First-principles data

Task: estimate the r2SCAN+rVV10 result for PbZrO4 [P-421m].
Answer: ΔE vs. competing phases 27 meV per atom

Task: estimate the r2SCAN+rVV10 result for amorphous Ta-Al-Hf-Si-O (cation ratio Ta:Al:Hf:Si = 44:36:13:7) (remark: a learned potential made the glass; this method failed its lab check; its conductivities tend to be low).
Answer: 600 K thermal conductivity by the Allen-Feldman (AF) method 0.861 W/(m K)

Q: What does r²SCAN give for Ge substituting for Ta (GeTa) in amorphous Ta2O5 (mean over sites, Fermi level at the valence band's top, against Ge and bcc Ta) (remark: the same calculation in HSE06 failed its lab check; a learned potential made the glass)?
A: The defect formation energy (q = 0) is 6.62 eV, the defect formation energy (q = -1) is 7.07 eV, the defect formation energy (q = -2) is 10.88 eV and the defect formation energy (q = -3) is 13.42 eV.

Q: What does r2SCAN+U+rVV10 give for VMoI6 [P4_2/m]?
A: The largest local moment is 2.49 μB, the saturation magnetization is 0.00 T and the energetic preference for ferromagnetism over the lowest-lying alternative ordering is -28.3 meV per magnetic atom.

Q: What does PET-OMat-S (machine-learned potential) give for Ga3AlAs2Sb2 [Pmm2]?
A: The E_f is -0.23 eV per atom.

Q: What does r²SCAN give for AgBiOF2 [Cmcm]?
A: The effective mass of electrons along the crystallographic a axis is 0.46 m₀, the effective mass of electrons along the crystallographic c axis is 0.63 m₀ and the m_e* along b is 0.76 m₀.

Task: estimate the HSE06 with spin–orbit coupling result for holes in Li3TaO4 [P2/c].
Answer: Seebeck coefficient S at T = 600 K and doping concentration 1e+18 cm⁻³ 813 μV/K, Seebeck coefficient S at T = 600 K and doping concentration 1e+19 cm⁻³ 615 μV/K, Seebeck coefficient S at T = 600 K and doping concentration 1e+20 cm⁻³ 417 μV/K and Seebeck coefficient S at T = 600 K and doping concentration 1e+21 cm⁻³ 226 μV/K

Task: estimate the r2SCAN+rVV10 with HSE06 band edges result for P63/mmc Sc2O2S(0001) on 4H SiC(0001)A.
Answer: E_v(Sc2O2S) - E_v(SiC) -0.75 eV and E_c(Sc2O2S) - E_c(SiC) -0.65 eV